At the MS-B86bl level, Ta3Ag (Pm-3n) shows a cell volume of 140.2 Å³ and a number of atoms in the cell of 8.